DFT results

At the DFT (r2SCAN) level, the (10-11) surface plane of ZrYAs2 [R-3m] (top layer half a plane of Y, then As) shows a surface energy of 1.3 J/m2.
At the hybrid DFT (HSE06) level, a selenium–oxygen defect pair (Se_As–O_As) in zinc-blende GaAs [F-43m] (remark: the host may rearrange around O_As–Se_As(0)) shows a binding energy (positive if they attract) (Fermi level at mid-gap) of 0.26 eV and a binding energy (positive if they attract) (between neutral defects) of 1.30 eV.
According to DFT (r2SCAN), W3SiN5 [P-6m2] has a theoretical band gap of 0.0 eV.
According to r2SCAN+rVV10, Nb3PoI7 [P3m1] has an energy above hull of 0.0 meV/atom, a cohesive energy of 3.62 eV/atom, a density of 6.35 g/cm³ and a formation energy with spin-orbit coupling of -0.595 eV/atom.